First-principles data

Y2AuMg in Fm-3m by SCAN+rVV10 => volume 24.0 Å3/atom
AgNiLa2 in P4/mmm by DFT-r2SCAN => interband contribution to ε2 at 0.5 eV 35, interband contribution to ε2 at 0.75 eV 18, interband contribution to ε2 at 1 eV 17, interband contribution to ε2 at 1.25 eV 14, interband contribution to ε2 at 1.5 eV 18, interband contribution to ε2 at 2 eV 17
Sr2GeO4 in P21/c, N at the O position (NO), Wyckoff site 4e at 0.28, 0.52, 0.06, growth conditions giving the lowest defect formation energy by r2SCAN with HSE06 band edges => charge-state +3 formation energy (EF at the VB maximum) -1.46 eV, charge-state +2 formation energy (EF at the VB maximum) -0.96 eV, charge-state 0 formation energy (EF at the VB maximum) 2.26 eV, charge-state -1 formation energy (EF at the VB maximum) 5.30 eV
Fe3O4 in Imma by r2SCAN+U => formation energy from the elements -1.65 eV/atom [experiment: Fe3O4 (cubic, Fd-3m): formation enthalpy -1118 kJ/mol]
RbBi2 in Fd-3m by r2SCAN+rVV10 => second-order elastic constant C11 49.0 GPa, second-order elastic constant C12 26.0 GPa, second-order elastic constant C44 10.4 GPa
C13H13N in P21 by r2SCAN+rVV10 => formation energy from the elements -0.05 eV/atom
Rh2La2O7 in Fd-3m by DFT-r2SCAN => La 5d projected DOS at the Fermi level (states/eV per La atom) 0.033, La 4f projected DOS at the Fermi level (states/eV per La atom) 0.008, Rh 4d projected DOS at the Fermi level (states/eV per Rh atom) 0.80, O 2p projected DOS at the Fermi level (states/eV per O atom) 0.15
amorphous Zn32Al25In25Zr18 oxide by r2SCAN+rVV10 (remark: a learned potential made the glass; this method failed its lab check; its conductivities tend to be low) => Allen–Feldman thermal conductivity κAF at 300 K 0.818 W/mK, coefficient of thermal diffusivity at 300 K 0.325 mm²/s
Ag4Au5Pd in Cmmm by DFT-r2SCAN => Debye temperature from elastic wave velocities 176.9 K
Ba2KRbP2 in P-4m2, SL with (m, n) = (1, 1) by DFT-HSE06 => volume 38.1 Å3/atom
O-terminated diamond(111)–LaPb3 interface by DFT-r2SCAN => interfacial energy γ -2.63 J/m2
CdHgOSe in Pca21, conduction electrons by HSE06+SOC => (S²σ/τ)_max at T = 600 K subject to abs(S) ≥ 100 μV/K 2.1 ×10¹⁰ W/(m K² s), (S²σ/τ)_max at T = 900 K subject to abs(S) ≥ 100 μV/K 4.3 ×10¹⁰ W/(m K² s)